{"formula": "W2MnB2", "sg": "P4/mbm", "xc": "r2SCAN, with independent particles", "film's extinction coefficient k at 248 nm": 2.45, "film's refractive index n at 248 nm": 2.52}